Calculated properties

| Formula | Symmetry | Method | Remark | Result |
|---|---|---|---|---|
| Si₃₁P₂Se₃₂S₃₁ | P1, No. 1 | vdW-DF3-opt2 | - | unit cell volume 2346 Å³; number of formula units Z 1 |
| CrFe₄Rh | F4̄3m, No. 216 | MACE-MPA-0 (machine-learned potential) | - | unit cell volume (Z = 4) 291.2 Å³ |
| Al₅N₂As₂Sb | Cm, No. 8 | DFT-PBEsol | - | unit cell volume 347.7 Å³; number of atoms in the cell 20 |
| hexagonal Ta₅Si₃ | P6₃/mcm, No. 193 | DFT-r2SCAN | - | unit cell volume 254.6 Å³; number of atoms in the cell 16 |
| Sr2IrPtGe6 | Amm2 | optB88-vdW | - | unit cell volume (20 atoms) 432.3 Å³ |
| BiSb5SeTe8 | Cm | rVV10 | - | unit cell volume (30 atoms) 1021 Å³ |
| Co2B | I4/mcm | DFT (LDA) | - | unit cell volume (12 atoms) 97.51 Å³ |
| CaCdBr2 | R-3m | DFT (LDA) | - | unit cell volume (hexagonal axes, 12 atoms) 422.8 Å³ |
| Na₂TaNbO₆ | R3, No. 146 | MACE-MPA-0 (machine-learned potential) | - | unit cell volume (hexagonal axes, 30 atoms) 372.2 Å³; volume per atom 12.41 Å³ |
| GeWO₅ | Pmma, No. 51 | PET-OMat-S (machine-learned potential) | - | unit cell volume (14 atoms) 182.6 Å³ |
| FeCo₃B₄ | Pm, No. 6 | DFT-PBEsol | - | unit cell volume 60.78 Å³; number of formula units Z 1 |
| α-NaFeO2 | R-3m | CHGNet 0.3.0 (machine-learned potential) | not the ground state | unit cell volume (hexagonal axes, 12 atoms) 131.9 Å³; volume per atom 10.99 Å³ |
| Cu₇Cd | Fm3̄m, No. 225 | DFT-r2SCAN | - | unit cell volume (32 atoms) 402.5 Å³ |
| Pb2SnHf3O9 | Cmmm | MACE-MPA-0 (machine-learned potential) | - | unit cell volume (30 atoms) 430.1 Å³; volume per atom 14.34 Å³ |
| Zr13Zn2 | P-1 | DFT-r2SCAN | - | unit cell volume (Z = 1) 330.9 Å³; volume per atom 22.06 Å³ |
| Li₂MnCl₄ | Imma, No. 74 | r2SCAN+U | - | unit cell volume 576.8 Å³; number of atoms in the cell 28; volume per atom 20.60 Å³ |
| CaBi3 | Pm-3m | MACE-MPA-0 (machine-learned potential) | - | unit cell volume (Z = 1) 125.7 Å³ |
| PbBeSSe | Pmm2, No. 25 | DFT-PBEsol | - | unit cell volume 93.82 Å³; number of formula units Z 1 |
| Zr8Zn2CdInC4 | Imm2 | DFT-PBEsol | - | unit cell volume (32 atoms) 552.6 Å³ |
| Zr₅Ni₂Sb | I4/mcm, No. 140 | DFT-r2SCAN | - | unit cell volume 638.7 Å³; number of atoms in the cell 32; volume per atom 19.96 Å³ |
| YPtCu₄ | F4̄3m, No. 216 | DFT (LDA) | - | unit cell volume (24 atoms) 326.5 Å³ |
| CoAlNi | P3m1, No. 156 | DFT-PBEsol | - | unit cell volume (3 atoms) 34.14 Å³ |
| ordered Ta₀.₅Nb₀.₅ | Cmme, No. 67 | PET-OMat-S (machine-learned potential) | - | unit cell volume (8 atoms) 146.3 Å³ |
| LiTl3O2 | P-1 | DFT-r2SCAN | - | unit cell volume 244.8 Å³; number of atoms in the cell 12 |
| AgScS₂ | R3̄m, No. 166 | DFT-r2SCAN | - | unit cell volume (hexagonal axes, Z = 3) 233.4 Å³ |
| MnCrHfO₇ | P3̄, No. 147 | r2SCAN+U+rVV10 | - | unit cell volume (20 atoms) 244.4 Å³ |
| SiSb | P6/mmm, No. 191 | DFT-PBEsol | - | unit cell volume 44.17 Å³; number of formula units Z 1; volume per atom 22.08 Å³ |
| RuPtCu₂Al₈ | C2, No. 5 | SevenNet-l3i5 (machine-learned potential) | - | unit cell volume 371.5 Å³; number of formula units Z 2; volume per atom 15.48 Å³ |
| YReNSeF₂ | R3̄m, No. 166 | r2SCAN+rVV10 | - | unit cell volume (hexagonal axes) 2487 Å³; number of atoms in the cell 144; volume per atom 17.27 Å³ |
| Ru2VGa | Fm-3m | DFT-r2SCAN | - | unit cell volume 213.1 Å³; number of formula units Z 4 |
| RuCo | P2/m, No. 10 | DFT-PBE | - | unit cell volume 73.52 Å³; number of atoms in the cell 6; volume per atom 12.25 Å³ |
| α-SnSe | Pnma | optB86b-vdW | - | unit cell volume 215.8 Å³; number of formula units Z 4; volume per atom 26.97 Å³ |